{"compound": "Bi10Ba8O27", "space_group": "No. 148", "method": "G0W0@r²SCAN", "G0W0/r2SCAN relative band narrowing at E_F [%]": -9, "occupied band width W_occ (G0W0 starting from r²SCAN) [eV]": 6.51, "G0W0 quasiparticle weight at the Fermi level (r2SCAN starting point)": 0.65}
{"compound": "Sn5SbTe4", "space_group": "No. 166", "method": "G0W0@r²SCAN", "G0W0/r2SCAN relative band narrowing at E_F [%]": -1, "occupied band width W_occ (G0W0 starting from r²SCAN) [eV]": 8.14, "G0W0 quasiparticle weight at the Fermi level (r2SCAN starting point)": 0.737}